Computed values

When IrSi4P4 (P1) is calculated with r2SCAN, the states at Fermi level with spin-orbit coupling is 0.37 per eV per atom and the cohesive energy with spin-orbit coupling is 4.63 eV/atom.
We ran r2SCAN+U on CrSbO4 (Cmmm) (evaluated at temperature T = 300 K) and found that its frequency below which heat is carried (50%) is 115 cm-1 and its frequency below which heat is carried (90%) is 270 cm-1.
We ran r2SCAN on Sr2Ga2Al (C2/m) and found that its nearest neighbours (Ga–Al) is 2.71 Å and its nearest neighbours (Sr–Ga) is 3.23 Å.
We ran HSE06 on Sr2BiPuO6 (C2/m) and found that its calculated least direct gap is 2.38 eV.
We ran r2SCAN on KPdPuS3 (Cmcm) and found that its energy above hull is 80 meV/atom, its cohesive energy is 4.25 eV/atom, its density is 5.57 g/cm³ and its formation energy with spin-orbit coupling is -1.415 eV/atom.
We ran r2SCAN on Sc5MgAg6 (Immm) and found that its absorption of a small sphere in water (400 to 700 nm) is 29 μm²/μm³ and its absorption of a small sphere in water (700 to 1350 nm) is 9.1 μm²/μm³.
When C7H6N6O2 (P-1) is calculated with r2SCAN+rVV10, the distance to the next valence band is 0.00 eV.
We ran r2SCAN on hafnium-site tantalum adjacent to an oxygen vacancy in ordered Hf0.5Zr0.5O2 (Pc) (ordered alloy phase) (remark: some electrons of Ta_Hf(-3) may be the host's own) and found that its binding energy (positive if they attract) (Ta_Hf(-3) + v_O(0) → Ta_Hf–v_O(-3)) is 1.25 eV.
We ran r2SCAN+rVV10 on RbVCl6 (C2/m) and found that its energy above hull is 51 meV/atom, its cohesive energy is 3.24 eV/atom and its density is 2.61 g/cm³.
We ran r2SCAN on ordered Hg0.25Zn0.75S0.5Se0.5 (P3m1) (remark: without LO-TO splitting) and found that its top optical phonon is 331 cm⁻¹.
When As substituting for Te (6-fold site) in BaYCuTe3 (Cmcm) (1 in 18) is calculated with HSE06, the calculated widest gap near the Fermi level is 1.150 eV and the calculated gap between filled and empty levels is 0.000 eV.
We ran r2SCAN on Ni2PdAl3 (P4/mmm) and found that its interband ε2 (0.5 eV) is 24, its interband ε2 (0.75 eV) is 9.2, its interband ε2 (1 eV) is 3.1, its interband ε2 (1.25 eV) is 2.4, its interband ε2 (1.5 eV) is 3.1 and its interband ε2 (2 eV) is 4.3.
When Sc2LiAgS4 (Ima2) is calculated with PBEsol, the hole mass (harmonic mean over directions) is 0.618 m_e.
When BaAg2SnSeS3 (P1) is calculated with r2SCAN and r2SCAN+rVV10 (remark: signs depend on the cell's orientation), the Pockels coefficient (r43) is 4.31 pm/V, the Pockels coefficient (r53) is 3.48 pm/V, the Pockels coefficient (r22) is -2.49 pm/V, the Pockels coefficient (r11) is -2.41 pm/V, the Pockels coefficient (r32) is 2.04 pm/V and the Pockels coefficient (r21) is 1.86 pm/V.
When amorphous Sn0.45Zn0.23Ge0.21Si0.11O1.77 is calculated with r2SCAN+rVV10 (remark: a learned potential made the glass), the density is 5.325 g/cm³, the Young's modulus is 94.911 GPa, the mean coordination of the cations is 4.939, the mean bond length is 1.955 Å and the formation energy is -1.839 eV/atom.
We ran r2SCAN on amorphous Si0.41C0.31B0.14N0.14 (2.341 g/cm3) (remark: a learned potential made the glass) and found that its static dielectric constant is 12.747.
We ran r2SCAN on Y2MgRuO6 (P21/c) and found that its volume is 11.4 Å³ per atom.
We ran WC on the (110) surface of Ca2Sn2AsP (P4mm) (8.9 Å film) (remark: doubtful: the k-mesh, or the interpolation on it, may be too coarse) and found that its work function is 3.55 eV.
When ordered CdTe0.5Se0.5 (P3m1) is calculated with HSE06 with spin–orbit coupling, the undoped Seebeck coefficient (600 K) is -389 μV/K and the undoped Seebeck coefficient (900 K) is -286 μV/K.
When Rb3CdMn2Cl9 (P-3m1) is calculated with r2SCAN+U+rVV10, the hole mass (in the ab plane) is 3.3 m_e and the hole mass (along c) is 9.9 m_e.
We ran r2SCAN+rVV10 on CuNi2Te3 (P21/m) and found that its mean Bader charge (Cu) is 0.17 e, its mean Bader charge (Ni) is 0.06 e and its mean Bader charge (Te) is -0.09 e.
We ran r2SCAN on Zr3Pd3Zn2 (P63/mcm) and found that its states at the Fermi level per eV per atom of its element (Zr 4d) is 1.47, its states at the Fermi level per eV per atom of its element (Pd 4d) is 0.24 and its states at the Fermi level per eV per atom of its element (Zn 3d) is 0.010.
When WNi4 (I4/m) (at 300 K) is calculated with r2SCAN, the frequency below which heat is carried (50%) is 99 cm-1 and the frequency below which heat is carried (90%) is 213 cm-1.
We ran r2SCAN+rVV10 on Na3Ac2USe6 (C2/m) and found that its calculated least direct gap is 0.33 eV and its calculated band gap with spin-orbit coupling is 0.18 eV.